Calculated properties

compound & functional & valence offset (film less substrate) [eV] & conduction offset (film less substrate) [eV] \\
\hline
Sr₂Ta₂O₇(010)/SrTiO₃(110) junction & r²SCAN+rVV10 with HSE06 band edges & -0.747 & 0.275 \\
Pna21 MgGeN2(010) on P63mc GaN(11-20) & r²SCAN+rVV10 with HSE06 band edges & -0.644 & 0.322 \\